First-principles data

At the r²SCAN level, Ta3Se4 (P63/m) shows an isochoric molar heat capacity at 50 K of 49.7 J/(mol K), an isochoric molar heat capacity at 100 K of 113.4 J/(mol K), an isochoric molar heat capacity at 200 K of 154.7 J/(mol K), an isochoric molar heat capacity at 298 K of 165.2 J/(mol K), an isochoric molar heat capacity at 600 K of 172.2 J/(mol K) and an isochoric molar heat capacity at 1000 K of 173.6 J/(mol K).
According to PBEsol+DMFT, Ir$_2$Ni (P$\bar{3}$m1, no. 164) (-2% strain applied along the [11$\bar{2}$0] axis) has a linear specific heat coefficient γ of 10.311 mJ/(mol K²).
According to r²SCAN, In$_3$PAs$_2$ (Imm2, no. 44) has a frequency of the lowest Γ-point optical mode (negative values denote imaginary frequencies) of 56.48 1/cm, a mean coefficient of linear thermal expansion at room temperature of 5.179 10⁻⁶/K, a thermodynamic Grüneisen parameter γ$_{th}$ at room temperature of 0.673, a heat capacity at room temperature under constant pressure of 140.64 J/(mol K) and a S(298.15 K) of 216.78 J/(mol K).
According to PBEsol+DMFT, Y$_2$Ni$_3$InGe$_4$ (P$\bar{4}$m2, no. 115) has a linear specific heat coefficient γ of 10.04 mJ/(mol K²).
According to r2SCAN, quasi-harmonic to first order, at constant pressure, with the electrons' part, if any, LiTaTeO$_6$ (R3, no. 146) has a constant-pressure heat capacity C$_p$ at room temperature computed with the r2SCAN functional of 166.5 J/(mol K).
According to r²SCAN, BaRhIn$_5$ (P4/mmm, no. 123) has an energy above the ground-state hull of 107 meV/atom, an E$_{coh}$ of 3.20 eV/atom, a DOS at E$_F$ of 0.32 per eV per atom, a bare Sommerfeld coefficient of 5.25 mJ/(mol K²) and a crystal density of 7.45 g cm⁻³.
At the r2SCAN+rVV10 level, inverse perovskite Ba$_3$SiO shows a mass density at room temperature of 4.93 g cm⁻³, a static bulk modulus B$_0$ of 43 GPa, a B(0 K) of 42 GPa, a B(300 K) of 41 GPa, an isobaric heat capacity at room temperature of 121.0 J/(mol K) and a specific heat c at room temperature of 0.266 kJ/(kg K).
At the r²SCAN level, Hf$_2$Fe$_3$Si$_4$ (Cmce, no. 64) shows an energy above the ground-state hull of 30 meV/atom, an E$_{coh}$ of 5.57 eV/atom, a DOS at E$_F$ of 0.40 per eV per atom, a bare Sommerfeld coefficient of 8.37 mJ/(mol K²), a crystal density of 8.76 g cm⁻³ and a DFT+SOC formation energy of -0.526 eV/atom.
According to PET-MAD, harmonic, on a structure that the potential relaxed and DFT didn't, NbAsO3 (P-1) has an upper-to-lower edge frequency ratio of the lowest phonon band gap (machine-learning potential, 1 if no gap) of 1, a MLIP zero-point energy E$_{ZPE}$ of 60.6 meV/atom and a vibrational entropy at 298 K by a learned potential of 112.5 J/(mol K).
At the r²SCAN level, MoPd$_6$Cu (P4/mmm, no. 123) shows an energy above the ground-state hull of 15 meV/atom, an E$_{coh}$ of 4.35 eV/atom, a DOS at E$_F$ of 0.64 per eV per atom, a bare Sommerfeld coefficient of 12.08 mJ/(mol K²) and a crystal density of 11.41 g cm⁻³.
At the r²SCAN level, Y$_5$Ir$_{19}$Si$_{12}$ (P$\bar{6}$2m, no. 189) shows an energy above the ground-state hull of 0.0 meV/atom, an E$_{coh}$ of 6.93 eV/atom, a DOS at E$_F$ of 0.25 per eV per atom, a bare Sommerfeld coefficient of 21.2 mJ/(mol K²), a crystal density of 13.19 g cm⁻³ and a DFT+SOC formation energy of -1.015 eV/atom.
At the r²SCAN level, V$_2$RuGe (Ama2, no. 40) shows an energy above the ground-state hull of 14 meV/atom, an E$_{coh}$ of 5.32 eV/atom, a DOS at E$_F$ of 0.56 per eV per atom, a bare Sommerfeld coefficient of 5.24 mJ/(mol K²) and a crystal density of 8.62 g cm⁻³.
According to PET-OMAD-S (machine-learned potential), ordered Sc$_{0.6}$In$_{0.4}$N (I4/mmm, no. 139) has a frequency of the lowest Γ-point optical mode (negative values denote imaginary frequencies) of 94.80 1/cm, a mean coefficient of linear thermal expansion at room temperature of 10.28 10⁻⁶/K, a thermodynamic Grüneisen parameter γ$_{th}$ at room temperature of 2.025, a heat capacity at room temperature under constant pressure of 40.98 J/(mol K) and a S(298.15 K) of 40.54 J/(mol K).
At the r2SCAN+rVV10 level, BaGaBi2 (C2/c) shows an energy above the ground-state hull of 49 meV/atom, an E$_{coh}$ of 3.18 eV/atom, a DOS at E$_F$ of 0.43 per eV per atom, a bare Sommerfeld coefficient of 4.08 mJ/(mol K²), a crystal density of 7.97 g cm⁻³ and a DFT+SOC formation energy of -0.587 eV/atom.
At the r2SCAN+U level, CsCrPuO$_6$ (Imma, no. 74) shows an energy above the ground-state hull of 219 meV/atom, a DOS at E$_F$ of 0.07 per eV per atom, a bare Sommerfeld coefficient of 1.62 mJ/(mol K²), a crystal density of 6.29 g cm⁻³ and a Fermi-level DOS including spin-orbit effects of 0.08 per eV per atom.
According to GGA-PBEsol, chalcopyrite CuBS$_2$ has a mean coefficient of linear thermal expansion at room temperature of 7.057 10⁻⁶/K, a thermodynamic Grüneisen parameter γ$_{th}$ at room temperature of 1.151, a heat capacity at room temperature under constant pressure of 78.28 J/(mol K) and a S(298.15 K) of 81.12 J/(mol K).
At the PBEsol+DMFT level, Ni5Cu2Au2 (Immm) (+2% biaxial strain in the (001) plane, other dimensions held) shows a linear specific heat coefficient γ of 84.879 mJ/(mol K²).
At the r²SCAN level, TiNbIr$_2$ (P4/mmm, no. 123) shows an energy above the ground-state hull of 0.0 meV/atom, an E$_{coh}$ of 7.14 eV/atom, a DOS at E$_F$ of 0.30 per eV per atom, a bare Sommerfeld coefficient of 2.88 mJ/(mol K²), a crystal density of 14.19 g cm⁻³ and a DFT+SOC formation energy of -0.794 eV/atom.
At the PBEsol+DMFT level, ErCoC (P42/mmc) (-0.8% uniaxial strain along [100]) shows a linear specific heat coefficient γ of 16.368 mJ/(mol K²).
At the PBEsol+DMFT level, Li7Ni2 (P-31m) (on the lattice of Li7Au2) shows a linear specific heat coefficient γ of 21.600 mJ/(mol K²).
At the PBEsol+DMFT level, Ti$_3$VAl$_2$N$_2$ (P$\bar{3}$m1, no. 164) (0% unlike-species pairs, P$\bar{3}$m1 ordering) shows a linear specific heat coefficient γ of 11.392 mJ/(mol K²).
According to GGA-PBEsol, ordered In$_{0.5}$Ga$_{0.5}$Sb (C222, no. 21) has a frequency of the lowest Γ-point optical mode (negative values denote imaginary frequencies) of 22.99 1/cm, a mean coefficient of linear thermal expansion at room temperature of 20.83 10⁻⁶/K, a thermodynamic Grüneisen parameter γ$_{th}$ at room temperature of 2.200, a heat capacity at room temperature under constant pressure of 51.54 J/(mol K) and a S(298.15 K) of 100.18 J/(mol K).
According to r2SCAN+rVV10, CeYb$_3$S$_6$ (P2$_1$/m, no. 11) has an energy above the ground-state hull of 24 meV/atom, an E$_{coh}$ of 5.15 eV/atom, a DOS at E$_F$ of 1.29 per eV per atom, a bare Sommerfeld coefficient of 30.5 mJ/(mol K²), a crystal density of 6.26 g cm⁻³ and a DFT+SOC formation energy of -2.220 eV/atom.
At the r²SCAN level, Y$_2$Al$_3$Si$_2$ (C2/m, no. 12) shows an entropy of lattice vibrations at 50 K of 8.4 J/(mol K), an entropy of lattice vibrations at 100 K of 44.8 J/(mol K), an entropy of lattice vibrations at 200 K of 123.2 J/(mol K), an entropy of lattice vibrations at 298 K of 183.4 J/(mol K), an entropy of lattice vibrations at 600 K of 298.2 J/(mol K) and an entropy of lattice vibrations at 1000 K of 386.4 J/(mol K).
According to r²SCAN, AgMgRhF6 (P-31c) has an isochoric molar heat capacity at 50 K of 43.2 J/(mol K), an isochoric molar heat capacity at 100 K of 90.9 J/(mol K), an isochoric molar heat capacity at 200 K of 156.6 J/(mol K), an isochoric molar heat capacity at 298 K of 187.2 J/(mol K), an isochoric molar heat capacity at 600 K of 213.3 J/(mol K) and an isochoric molar heat capacity at 1000 K of 220.5 J/(mol K).
According to PBEsol+DMFT, LaYTi$_2$O$_6$ (P4/mmm, no. 123) has a linear specific heat coefficient γ of 13.19 mJ/(mol K²).
At the r²SCAN level, ZrRh$_4$Ga$_3$ (R$\bar{3}$m, no. 166) shows an energy above the ground-state hull of 22 meV/atom, an E$_{coh}$ of 5.31 eV/atom, a DOS at E$_F$ of 0.49 per eV per atom, a bare Sommerfeld coefficient of 9.28 mJ/(mol K²) and a crystal density of 10.16 g cm⁻³.
According to r²SCAN, RhPtZnGa (F$\bar{4}$3m, no. 216) has an energy above the ground-state hull of 53 meV/atom, an E$_{coh}$ of 4.50 eV/atom, a DOS at E$_F$ of 0.61 per eV per atom, a bare Sommerfeld coefficient of 5.76 mJ/(mol K²), a crystal density of 13 g cm⁻³ and a DFT+SOC formation energy of -0.621 eV/atom.
According to a learned potential, harmonic, at constant volume, without any electrons' part, on a structure that the potential relaxed and DFT didn't, Lu$_7$YInAl$_7$O$_{24}$ (P$\bar{1}$, no. 2) has a harmonic phonon heat capacity at 298 K calculated with a machine-learned potential of 724 J/(mol K).
According to PBEsol+DMFT, TiZr2 (I4/mmm) has a linear specific heat coefficient γ of 11.271 mJ/(mol K²).
At the PET-OMAD-S (machine-learned potential) level, MgHfIr$_2$ (Fm$\bar{3}$m, no. 225) shows a frequency of the lowest Γ-point optical mode (negative values denote imaginary frequencies) of 154.3 1/cm, a mean coefficient of linear thermal expansion at room temperature of 7.781 10⁻⁶/K, a thermodynamic Grüneisen parameter γ$_{th}$ at room temperature of 1.836, a heat capacity at room temperature under constant pressure of 94.24 J/(mol K) and a S(298.15 K) of 130.32 J/(mol K).
At the PBEsol+DMFT level, Ta4IrRuAl6 (P-3m1) shows a linear specific heat coefficient γ of 14.77 mJ/(mol K²).